compound  symmetry  system  theory  remark  result
orthorhombic Mg2ZnO3  Cmc2_1  conduction-band electrons  r²SCAN + SOC  -  S (900 K, doping 1e+18 cm⁻³) -498 uV/K; S (900 K, doping 1e+19 cm⁻³) -303 uV/K; S (900 K, doping 1e+20 cm⁻³) -129 uV/K
tetragonal Hf7ZrO16  I-4m2  conduction-band electrons  r²SCAN + SOC  -  S (900 K, doping 1e+18 cm⁻³) -752 uV/K; S (900 K, doping 1e+19 cm⁻³) -553 uV/K; S (900 K, doping 1e+20 cm⁻³) -356 uV/K; S (900 K, doping 1e+21 cm⁻³) -166 uV/K
triclinic Ag5AsSe4  P1  conduction-band electrons  r²SCAN + SOC  The undoped crystal's own electrons and holes change the coefficient by 10 μV/K or more up to 10¹⁸ per cm³ at 900 K, and the second set's often at heavier doping and lower temperature too. Those values hang on the gap, and on giving electrons and holes the same relaxation time. r2SCAN usually makes a gap too narrow. HSE06 gives these bands a gap of 1.52 eV  S (900 K, doping 1e+18 cm⁻³) -622 uV/K; S (900 K, doping 1e+19 cm⁻³) -452 uV/K; S (900 K, doping 1e+20 cm⁻³) -265 uV/K; S (900 K, doping 1e+21 cm⁻³) -114 uV/K
hexagonal SrIn2P2  P6_3/mmc  holes in the valence band  r²SCAN + SOC  The undoped crystal's own electrons and holes change the coefficient by 10 μV/K or more up to 10¹⁸ per cm³ at 900 K, and the second set's often at heavier doping and lower temperature too. Those values hang on the gap, and on giving electrons and holes the same relaxation time. r2SCAN usually makes a gap too narrow. HSE06 gives these bands a gap of 1.03 eV  S (900 K, doping 1e+18 cm⁻³) 453 uV/K; S (900 K, doping 1e+19 cm⁻³) 286 uV/K; S (900 K, doping 1e+20 cm⁻³) 117 uV/K
monoclinic Sr5CaO6  C2/m  holes in the valence band  r²SCAN + SOC  -  S (900 K, doping 1e+18 cm⁻³) 874 uV/K; S (900 K, doping 1e+19 cm⁻³) 676 uV/K; S (900 K, doping 1e+20 cm⁻³) 478 uV/K; S (900 K, doping 1e+21 cm⁻³) 282 uV/K
tetragonal PtS (platinum monosulfide)  P4_2/m  holes in the valence band  r²SCAN + SOC  The undoped crystal's own electrons and holes change the coefficient by 10 μV/K or more up to 10¹⁹ per cm³ at 600 K and up to 10²⁰ at 900 K, and the second set's often at heavier doping and lower temperature too. Those values, of which some even have their sign reversed, hang on the gap, and on giving electrons and holes the same relaxation time. r2SCAN usually makes a gap too narrow. HSE06 gives these bands a gap of 1.19 eV  S (900 K, doping 1e+18 cm⁻³) -71 uV/K; S (900 K, doping 1e+19 cm⁻³) -10 uV/K; S (900 K, doping 1e+20 cm⁻³) 317 uV/K; S (900 K, doping 1e+21 cm⁻³) 215 uV/K
Ga2GeSe  I-42d  electrons  HSE06 + SOC  -  S (900 K, doping 1e+18 cm⁻³) -355 uV/K; S (900 K, doping 1e+19 cm⁻³) -208 uV/K; S (900 K, doping 1e+20 cm⁻³) -168 uV/K
monoclinic Ba2Ga2SiO7  P2_1  conduction-band electrons  HSE06 + SOC  -  S (900 K, doping 1e+18 cm⁻³) -522 uV/K; S (900 K, doping 1e+19 cm⁻³) -326 uV/K; S (900 K, doping 1e+20 cm⁻³) -146 uV/K
ScIrF6  R-3  holes  r²SCAN + SOC  The holes are so heavy that they may hop rather than move in bands, which the calculation assumes  S (900 K, doping 1e+18 cm⁻³) 839 uV/K; S (900 K, doping 1e+19 cm⁻³) 640 uV/K; S (900 K, doping 1e+20 cm⁻³) 442 uV/K; S (900 K, doping 1e+21 cm⁻³) 241 uV/K
orthorhombic BaCu3InS4  Ama2  conduction-band electrons  r²SCAN + SOC  -  S (900 K, doping 1e+18 cm⁻³) -472 uV/K; S (900 K, doping 1e+19 cm⁻³) -280 uV/K; S (900 K, doping 1e+20 cm⁻³) -118 uV/K
rhombohedral MgAl10O16  R3m  holes in the valence band  HSE06 + SOC  The holes are so heavy that they may hop rather than move in bands, which the calculation assumes  S (900 K, doping 1e+18 cm⁻³) 812 uV/K; S (900 K, doping 1e+19 cm⁻³) 613 uV/K; S (900 K, doping 1e+20 cm⁻³) 415 uV/K; S (900 K, doping 1e+21 cm⁻³) 215 uV/K
monoclinic CdZnTeSe  Cc  holes in the valence band  r²SCAN + SOC  -  S (900 K, doping 1e+18 cm⁻³) 637 uV/K; S (900 K, doping 1e+19 cm⁻³) 442 uV/K; S (900 K, doping 1e+20 cm⁻³) 254 uV/K; S (900 K, doping 1e+21 cm⁻³) 106 uV/K
rhombohedral Bi6GeTe10  R-3m  conduction-band electrons  r²SCAN + SOC  The undoped crystal's own electrons and holes change the coefficient by 10 μV/K or more up to 10¹⁹ per cm³ at 300 K, up to 10¹⁹ at 600 K and up to 10²⁰ at 900 K, and the second set's often at heavier doping and lower temperature too. Those values hang on the gap, and on giving electrons and holes the same relaxation time. r2SCAN usually makes a gap too narrow. HSE06 gives these bands a gap of 0.02 eV  S (900 K, doping 1e+18 cm⁻³) -22 uV/K; S (900 K, doping 1e+19 cm⁻³) -37 uV/K; S (900 K, doping 1e+20 cm⁻³) -108 uV/K
monoclinic KB3H8 (potassium octahydridotriborate)  P2_1/m  conduction-band electrons  HSE06 + SOC  -  S (900 K, doping 1e+18 cm⁻³) -779 uV/K; S (900 K, doping 1e+19 cm⁻³) -580 uV/K; S (900 K, doping 1e+20 cm⁻³) -383 uV/K; S (900 K, doping 1e+21 cm⁻³) -191 uV/K
monoclinic AgV3O8  P2_1/m  conduction-band electrons  HSE06 + SOC  -  S (900 K, doping 1e+18 cm⁻³) -763 uV/K; S (900 K, doping 1e+19 cm⁻³) -565 uV/K; S (900 K, doping 1e+20 cm⁻³) -366 uV/K; S (900 K, doping 1e+21 cm⁻³) -163 uV/K
2H-molybdenum(IV) sulfide  -  conduction-band electrons  r²SCAN + SOC  The undoped crystal's own electrons and holes change the coefficient by 10 μV/K or more up to 10¹⁸ per cm³ at 900 K, and the second set's often at heavier doping and lower temperature too. Those values hang on the gap, and on giving electrons and holes the same relaxation time. r2SCAN usually makes a gap too narrow. HSE06 gives these bands a gap of 1.42 eV  S (900 K, doping 1e+18 cm⁻³) -598 uV/K; S (900 K, doping 1e+19 cm⁻³) -571 uV/K; S (900 K, doping 1e+20 cm⁻³) -376 uV/K; S (900 K, doping 1e+21 cm⁻³) -185 uV/K
Sr2Ag2ZrS5  C2/m  electrons  HSE06 + SOC  -  S (900 K, doping 1e+18 cm⁻³) -609 uV/K; S (900 K, doping 1e+19 cm⁻³) -416 uV/K; S (900 K, doping 1e+20 cm⁻³) -222 uV/K; S (900 K, doping 1e+21 cm⁻³) -58 uV/K
cation-ordered rock salt trilithium niobate  -  conduction-band electrons  HSE06 + SOC  -  S (900 K, doping 1e+18 cm⁻³) -750 uV/K; S (900 K, doping 1e+19 cm⁻³) -552 uV/K; S (900 K, doping 1e+20 cm⁻³) -354 uV/K; S (900 K, doping 1e+21 cm⁻³) -160 uV/K
trigonal Sr2MgH6  P-3m1  conduction-band electrons  r²SCAN + SOC  -  S (900 K, doping 1e+18 cm⁻³) -695 uV/K; S (900 K, doping 1e+19 cm⁻³) -497 uV/K; S (900 K, doping 1e+20 cm⁻³) -302 uV/K; S (900 K, doping 1e+21 cm⁻³) -125 uV/K
tetragonal BaMoO4 (barium molybdate(VI))  I4_1/amd  holes in the valence band  r²SCAN + SOC  -  S (900 K, doping 1e+18 cm⁻³) 886 uV/K; S (900 K, doping 1e+19 cm⁻³) 687 uV/K; S (900 K, doping 1e+20 cm⁻³) 489 uV/K; S (900 K, doping 1e+21 cm⁻³) 290 uV/K
monoclinic SrAgScS3  P2_1/m  conduction-band electrons  r²SCAN + SOC  The undoped crystal's own electrons and holes change the coefficient by 10 μV/K or more up to 10¹⁸ per cm³ at 900 K, and the second set's often at heavier doping and lower temperature too. Those values hang on the gap, and on giving electrons and holes the same relaxation time. r2SCAN usually makes a gap too narrow. HSE06 gives these bands a gap of 1.61 eV  S (900 K, doping 1e+18 cm⁻³) -543 uV/K; S (900 K, doping 1e+19 cm⁻³) -395 uV/K; S (900 K, doping 1e+20 cm⁻³) -204 uV/K; S (900 K, doping 1e+21 cm⁻³) -58 uV/K
monoclinic CsNa2Cl3·2H2O  C2/c  holes in the valence band  HSE06 + SOC  -  S (900 K, doping 1e+18 cm⁻³) 779 uV/K; S (900 K, doping 1e+19 cm⁻³) 580 uV/K; S (900 K, doping 1e+20 cm⁻³) 382 uV/K; S (900 K, doping 1e+21 cm⁻³) 178 uV/K
Sr4Al6O12S  I-43m  holes  r²SCAN + SOC  The holes are so heavy that they may hop rather than move in bands, which the calculation assumes  S (900 K, doping 1e+18 cm⁻³) 823 uV/K; S (900 K, doping 1e+19 cm⁻³) 624 uV/K; S (900 K, doping 1e+20 cm⁻³) 426 uV/K; S (900 K, doping 1e+21 cm⁻³) 222 uV/K
rhombohedral Bi2MgSe4  R-3m  holes in the valence band  HSE06 + SOC  -  S (900 K, doping 1e+18 cm⁻³) 46 uV/K; S (900 K, doping 1e+19 cm⁻³) 331 uV/K; S (900 K, doping 1e+20 cm⁻³) 179 uV/K
tetragonal BiCu2AlSe4  I-42m  holes in the valence band  r²SCAN + SOC  The undoped crystal's own electrons and holes change the coefficient by 10 μV/K or more up to 10¹⁹ per cm³ at 300 K, up to 10²⁰ at 600 K and up to 10²⁰ at 900 K, and the second set's often at heavier doping and lower temperature too. Those values hang on the gap, and on giving electrons and holes the same relaxation time. r2SCAN usually makes a gap too narrow. HSE06 gives these bands a gap of 0.38 eV  S (900 K, doping 1e+18 cm⁻³) 25 uV/K; S (900 K, doping 1e+19 cm⁻³) 34 uV/K; S (900 K, doping 1e+20 cm⁻³) 115 uV/K; S (900 K, doping 1e+21 cm⁻³) 143 uV/K
2H-barium nickel trioxide  -  conduction-band electrons  r²SCAN+U + SOC  -  S (900 K, doping 1e+18 cm⁻³) -865 uV/K; S (900 K, doping 1e+19 cm⁻³) -667 uV/K; S (900 K, doping 1e+20 cm⁻³) -469 uV/K; S (900 K, doping 1e+21 cm⁻³) -272 uV/K
orthorhombic CsBePO4 (caesium beryllium phosphate)  Pnma  holes in the valence band  HSE06 + SOC  -  S (900 K, doping 1e+18 cm⁻³) 752 uV/K; S (900 K, doping 1e+19 cm⁻³) 554 uV/K; S (900 K, doping 1e+20 cm⁻³) 356 uV/K; S (900 K, doping 1e+21 cm⁻³) 162 uV/K
orthorhombic Ag2S (silver(I) sulfide)  Cmcm  holes in the valence band  HSE06 + SOC  -  S (900 K, doping 1e+18 cm⁻³) 771 uV/K; S (900 K, doping 1e+19 cm⁻³) 573 uV/K; S (900 K, doping 1e+20 cm⁻³) 376 uV/K; S (900 K, doping 1e+21 cm⁻³) 187 uV/K
orthorhombic ZrNiH3  Cmcm  conduction-band electrons  r²SCAN + SOC  The undoped crystal's own electrons and holes change the coefficient by 10 μV/K or more up to 10²¹ per cm³ at 300 K, up to 10²¹ at 600 K and up to 10²¹ at 900 K, and the second set's often at heavier doping and lower temperature too. Those values, of which some even have their sign reversed, hang on the overlap, and on giving electrons and holes the same relaxation time. r2SCAN can close a real gap  S (900 K, doping 1e+18 cm⁻³) 4 uV/K; S (900 K, doping 1e+19 cm⁻³) 4 uV/K; S (900 K, doping 1e+20 cm⁻³) 4 uV/K; S (900 K, doping 1e+21 cm⁻³) 4 uV/K